crystal, symmetry, method, result
2H-carborundum, -, CHGNet 0.3.0 (machine-learned potential), unit cell volume 42.05 Å³; number of atoms in the cell 4
TiAu4, "I4/m, tetragonal", r2SCAN-L, unit cell volume 173.7 Å³; number of formula units Z 2
Ti4C3Bi, P21/m, DFT-r2SCAN, unit cell volume 242.1 Å³; number of formula units Z 2
In6AlAs6Sb, R3m, PET-MAD-S 1.6 (machine-learned potential), unit cell volume (hexagonal axes) 1194 Å³; number of atoms in the cell 42
CsSr2GdTe4, I4/mmm, r2SCAN+rVV10, unit cell volume 616.0 Å³; number of atoms in the cell 16
Y2CuZnSb2O2, "P-4m2, tetragonal", DFT-HSE06, unit cell volume (8 atoms) 153.0 Å³
CuMnCr4S8, "F-43m, cubic", DFT-r2SCAN, unit cell volume 993.4 Å³; number of formula units Z 4
tetragonal strontium hafnium oxide, -, WC, unit cell volume (20 atoms) 270.7 Å³
Ti3Mn6Al2Ge2, "R-3m, rhombohedral", DFT-PBEsol, unit cell volume (hexagonal axes) 483.6 Å³; number of formula units Z 3; volume per atom 12.40 Å³
WPtAg, "P4/nmm, tetragonal", EAM (force field), unit cell volume 98.13 Å³; number of atoms in the cell 6; volume per atom 16.35 Å³
YFeB2, "Pnma, orthorhombic", DFT-r2SCAN, unit cell volume 189.3 Å³; number of atoms in the cell 16; volume per atom 11.83 Å³
Cu2B2S2TeSe, "C2, monoclinic", r2SCAN+SOC, unit cell volume 263.9 Å³; number of formula units Z 2